Calculated properties

Sc₂Se (P-3m1, no. 164)
functional: r²SCAN
largest atom-resolved magnetic moment: 0.33 Bohr magnetons
μ_0M_s: 0.00 T
absolute spin polarisation at the Fermi level: 0.00 %
energy change from FM to the most stable non-FM ordering: -10 meV per magnetic atom

EuMnO3 (Pnma)
functional: r²SCAN
remark: the magnetic order is undecided
largest atom-resolved magnetic moment: 6.27 Bohr magnetons
μ_0M_s: 0.59 T
absolute spin polarisation at the Fermi level: 77 %
energy change from FM to the most stable non-FM ordering: -4 meV per magnetic atom